Calculated properties

TlCu4S3 [P4/mmm]
functional: DFT-r2SCAN
total spin moment per formula unit: 0.00 μB

Li2NiP2 [Cmcm]
functional: r2SCAN+rVV10
net magnetisation: 0.00 μB per formula unit

PbCrF6 [R-3]
functional: MS-B86bl
remark: another spin order may be lower
total spin moment per formula unit: 2.0 μB

BaThO3 [I4/mcm]
functional: DFT-r2SCAN
total spin moment per formula unit: 0.00 μB

W2VSnS8 [P3m1]
functional: r2SCAN+rVV10
remark: another spin order may be lower
net magnetisation: 1.07 μB per formula unit

Co2AgCu [I4/mmm]
functional: HISS
remark: doubtful: the cells may be in different spin or electronic states, so their differences needn't come from the stated change; another spin order may be lower
net magnetic moment: 4.19 μB/formula unit

MnCo3 [P4/mmm]
functional: DFT-PBEsol
magnetic moment per formula unit: 8.13 μB

ZnBe2N2 [R-3m]
functional: DFT-r2SCAN
net magnetic moment: 0.00 μB/formula unit